At the BEEF-vdW level, tetragonal AcNi2As2 (I4/mmm) shows a volume of the unit cell of 190.1 Å³ and a number of formula units Z of 2.
At the PBE level, InAl2P3 (Imm2) shows a volume of the unit cell of 270.3 Å³ and a number of formula units Z of 2.
According to PET-OMAD-S (machine-learned potential), CdS (P63mc) has a volume of the unit cell (Z = 4) of 198.0 Å³.
At the MS2 level, ScCo2 (Fd-3m) shows a volume of the unit cell (24 atoms) of 322.3 Å³.
According to r2SCAN, tetragonal magnesium diazide (Mg(N3)2) (I4_1/amd) has a volume of the unit cell (Z = 4) of 1557 Å³.
According to PBE, 10H-zinc(II) sulfide has a volume of the unit cell (Z = 10) of 400.7 Å³.
According to r2SCAN, tetragonal TaMoO4 (I4_1md) has a volume of the unit cell (24 atoms) of 284.6 Å³.
At the r2SCAN level, orthorhombic Ca3Ga5 (Cmcm) shows a volume of the unit cell of 708.5 Å³, a number of atoms in the cell of 32 and a volume per atom of 22.14 Å³.
At the SevenNet-l3i5 (machine-learned potential) level, rhombohedral ordered Mg0.5Zn0.5O (R-3m) shows a volume of the unit cell (hexagonal axes, 12 atoms) of 119.0 Å³.
According to r2SCAN+rVV10, cubic Rb2NaScF6 (Fm-3m) has a volume of the unit cell (40 atoms) of 616.0 Å³ and a volume per atom of 15.40 Å³.
According to PBEsol, monoclinic Ba2LuGaAu2Te6 (C2/m) has a volume of the unit cell of 701.6 Å³ and a number of atoms in the cell of 24.
According to r2SCAN, trigonal Zr7Pb2C6 (P-3m1) has a volume of the unit cell of 238.2 Å³ and a number of atoms in the cell of 15.